Computed values

Compound  Space group  Functional  Volume of the unit cell (20 atoms) [Å³]
FeCoSe$_{3}$  Pca2$_{1}$  r2SCAN+rVV10  397.0